First-principles data

1. Li2BaBr4 (I-42d): r²SCAN+rVV10 electron eff. mass (ab plane) 0.39 mₑ, electron effective mass me* along the c direction 0.38 mₑ
2. scheelite-type CsRuO4 (No. 88): r2SCAN meta-GGA electron eff. mass (ab plane) 7.3 mₑ, electron effective mass me* along the c direction 6.1 mₑ
3. rhombohedral BiSbO3 (No. 148): r²SCAN+rVV10 electron eff. mass (ab plane) 1.2 mₑ, electron effective mass me* along the c direction 0.69 mₑ
4. monoclinic C14S4F8 (No. 14): r²SCAN+rVV10 electron effective mass along the b axis 1.4 mₑ, electron effective mass at 21° from the normal to the bc plane 13 mₑ